crystal & space group & functional & result \\
\hline
Mn2Se2S & C2/m, monoclinic & r2SCAN meta-GGA & unit cell volume (20 atoms) 406.6 Å³ \\
In4N2AsSb & Pmm2, orthorhombic & HSE06 hybrid DFT & unit cell volume (Z = 1) 179.3 Å³ \\
Pd3Ag3Sb2 & I-4m2, tetragonal & MACE-MPA-0 (machine-learned potential) & unit cell volume (16 atoms) 290.3 Å³ \\
Ni4Pt4Cu & I4/mmm & DFT (PBEsol) & unit cell volume (Z = 2) 229.8 Å³ \\
PF3 & Ama2, orthorhombic & HSE06+D3 & unit cell volume 291.7 Å³; number of formula units Z 4 \\
ZnMg2O3 & Immm, orthorhombic & DFT-LDA & unit cell volume 121.7 Å³; number of formula units Z 2 \\
Na2GeWN4 & Pc, monoclinic & r2SCAN meta-GGA & unit cell volume (Z = 2) 228.3 Å³; volume per atom 14.27 Å³ \\
AuFe2V2 & P4/mbm, tetragonal & r2SCAN meta-GGA & unit cell volume (10 atoms) 136.7 Å³; volume per atom 13.67 Å³ \\